Calculated properties

According to PBEsol+DMFT, GaV2C in #194 (+3% isotropic strain within the (0001) plane) has a largest local d moment surviving at long times in the paramagnet of 0.159 μ_B, a maximum instantaneous local moment of a d shell of 1.806 μ_B and a ratio of the quasiparticle effective mass to the band mass of 1.218.
At the PBEsol+DMFT level, ordered W0.5Mo0.5PBr in #156 shows a largest local d moment surviving at long times in the paramagnet of 0.056 μ_B, a maximum instantaneous local moment of a d shell of 1.719 μ_B and a ratio of the quasiparticle effective mass to the band mass of 1.044.
At the PBEsol+DMFT level, CoCuF4 in #71 shows a largest local d moment surviving at long times in the paramagnet of 2.908 μ_B and a maximum instantaneous local moment of a d shell of 2.924 μ_B.
According to PBEsol+DMFT, MgNi5Sn in P4/mmm (on the lattice of MgPd5Sn) has a largest local d moment surviving at long times in the paramagnet of 0.390 μ_B, a maximum instantaneous local moment of a d shell of 1.017 μ_B and a ratio of the quasiparticle effective mass to the band mass of 2.390.
At the PBEsol+DMFT level, NbWPt6 in P4/mmm shows a largest local d moment surviving at long times in the paramagnet of 0.364 μ_B, a maximum instantaneous local moment of a d shell of 1.743 μ_B and a ratio of the quasiparticle effective mass to the band mass of 1.078.
According to PBEsol+DMFT, Fe2HfSr3O9 in #164 has a largest local d moment surviving at long times in the paramagnet of 3.796 μ_B and a maximum instantaneous local moment of a d shell of 3.953 μ_B.
According to PBEsol+DMFT, RuBeSi in #42 has a largest local d moment surviving at long times in the paramagnet of 0.000 μ_B and a maximum instantaneous local moment of a d shell of 1.358 μ_B.
According to PBEsol+DMFT, MnFe in P-6m2 (P-6m2 order with 56% unlike pairs) has a largest local d moment surviving at long times in the paramagnet of 0.377 μ_B, a maximum instantaneous local moment of a d shell of 2.114 μ_B and a ratio of the quasiparticle effective mass to the band mass of 1.535.
At the PBEsol+DMFT level, the Va_Fe^{0} defect (8-fold site) in Fe3CrV4 in #123 (32-atom simulation cell) shows a largest local d moment surviving at long times in the paramagnet of 0.604 μ_B and a maximum instantaneous local moment of a d shell of 1.889 μ_B.
At the PBEsol+DMFT level, Pd2FeMn in #139 (remark: not the ground state) shows a largest local d moment surviving at long times in the paramagnet of 4.004 μ_B and a maximum instantaneous local moment of a d shell of 4.087 μ_B.
At the PBEsol+DMFT level, glaserite-type Rb1.5Na0.5RuO4 shows a largest local d moment surviving at long times in the paramagnet of 1.285 μ_B and a maximum instantaneous local moment of a d shell of 1.960 μ_B.
At the PBEsol+DMFT level, RuBa2N2 in #139 shows a largest local d moment surviving at long times in the paramagnet of 0.012 μ_B and a maximum instantaneous local moment of a d shell of 1.330 μ_B.
At the PBEsol+DMFT level, ZrTiCuAu3 in Imm2 shows a largest local d moment surviving at long times in the paramagnet of 0.713 μ_B, a maximum instantaneous local moment of a d shell of 1.742 μ_B and a ratio of the quasiparticle effective mass to the band mass of 1.662.
According to PBEsol+DMFT, Fe2SiSe in #63 has a largest local d moment surviving at long times in the paramagnet of 1.823 μ_B, a maximum instantaneous local moment of a d shell of 2.336 μ_B and a ratio of the quasiparticle effective mass to the band mass of 3.753.
According to PBEsol+DMFT, Ir3Fe in #194 (remark: not the ground state) has a largest local d moment surviving at long times in the paramagnet of 1.341 μ_B, a maximum instantaneous local moment of a d shell of 2.237 μ_B and a ratio of the quasiparticle effective mass to the band mass of 1.733.
According to PBEsol+DMFT, AlCo2Ta in #225 (+0.5% isotropic strain within the (001) plane) has a largest local d moment surviving at long times in the paramagnet of 0.489 μ_B, a maximum instantaneous local moment of a d shell of 1.455 μ_B and a ratio of the quasiparticle effective mass to the band mass of 1.869.
According to PBEsol+DMFT, the (100) surface of Sr2Ag2NiO2Se2 in I4/mmm (4.0 Å film) has a largest local d moment surviving at long times in the paramagnet of 0.976 μ_B and a maximum instantaneous local moment of a d shell of 1.065 μ_B.
At the PBEsol+DMFT level, TiGe in #123 shows a largest local d moment surviving at long times in the paramagnet of 0.124 μ_B, a maximum instantaneous local moment of a d shell of 1.611 μ_B and a ratio of the quasiparticle effective mass to the band mass of 1.169.
According to PBEsol+DMFT, B2 AuTi in #221 (at p = 2.5 GPa) has a largest local d moment surviving at long times in the paramagnet of 0.593 μ_B, a maximum instantaneous local moment of a d shell of 1.745 μ_B and a ratio of the quasiparticle effective mass to the band mass of 1.510.
At the PBEsol+DMFT level, a neutral Co interstitial in HfCoAl2 in P4/mmm (32-atom cell) shows a largest local d moment surviving at long times in the paramagnet of 0.365 μ_B and a maximum instantaneous local moment of a d shell of 1.381 μ_B.
At the PBEsol+DMFT level, Pt2CuNi3 in #12 shows a largest local d moment surviving at long times in the paramagnet of 0.446 μ_B, a maximum instantaneous local moment of a d shell of 1.048 μ_B and a ratio of the quasiparticle effective mass to the band mass of 2.253.
According to PBEsol+DMFT, Ni9Fe2As in #123 (at p = 5 GPa) has a largest local d moment surviving at long times in the paramagnet of 2.504 μ_B and a maximum instantaneous local moment of a d shell of 2.732 μ_B.
According to PBEsol+DMFT, Al12Pt3Co in #123 has a largest local d moment surviving at long times in the paramagnet of 0.186 μ_B, a maximum instantaneous local moment of a d shell of 1.378 μ_B and a ratio of the quasiparticle effective mass to the band mass of 1.071.
At the PBEsol+DMFT level, corundum-type V2O3 (under uniaxial strain of +3% in the [11-20] direction, other dimensions fixed) shows a largest local d moment surviving at long times in the paramagnet of 1.765 μ_B, a maximum instantaneous local moment of a d shell of 2.103 μ_B and a ratio of the quasiparticle effective mass to the band mass of 5.798.
At the PBEsol+DMFT level, Al6Pt2FeMn3 in #107 shows a largest local d moment surviving at long times in the paramagnet of 1.759 μ_B, a maximum instantaneous local moment of a d shell of 2.457 μ_B and a ratio of the quasiparticle effective mass to the band mass of 2.829.
According to PBEsol+DMFT, the v_Cu^{0} defect in SnMnCuSe4 in #74 (28-atom simulation cell) has a largest local d moment surviving at long times in the paramagnet of 3.535 μ_B and a maximum instantaneous local moment of a d shell of 3.719 μ_B.
At the PBEsol+DMFT level, the (100) surface plane of Ni4Pd in #12 (thickness t = 10.8 Å) shows a largest local d moment surviving at long times in the paramagnet of 0.777 μ_B, a maximum instantaneous local moment of a d shell of 1.046 μ_B and a ratio of the quasiparticle effective mass to the band mass of 2.898.
At the PBEsol+DMFT level, Mn6CaAs4 in #187 (remark: not the ground state) shows a largest local d moment surviving at long times in the paramagnet of 3.374 μ_B and a maximum instantaneous local moment of a d shell of 3.568 μ_B.
According to PBEsol+DMFT, MoCuO4 in #13 has a largest local d moment surviving at long times in the paramagnet of 0.900 μ_B and a maximum instantaneous local moment of a d shell of 0.976 μ_B.
According to PBEsol+DMFT, AlMn in #123 has a largest local d moment surviving at long times in the paramagnet of 2.254 μ_B and a maximum instantaneous local moment of a d shell of 2.752 μ_B.
At the PBEsol+DMFT level, Pt6Ir4AlCo in Amm2 (remark: not the ground state) shows a largest local d moment surviving at long times in the paramagnet of 1.352 μ_B, a maximum instantaneous local moment of a d shell of 1.807 μ_B and a ratio of the quasiparticle effective mass to the band mass of 1.532.
According to PBEsol+DMFT, the (010) surface plane of Ni5Mg in #65 (thickness t = 10.7 Å) has a largest local d moment surviving at long times in the paramagnet of 0.601 μ_B, a maximum instantaneous local moment of a d shell of 1.013 μ_B and a ratio of the quasiparticle effective mass to the band mass of 2.878.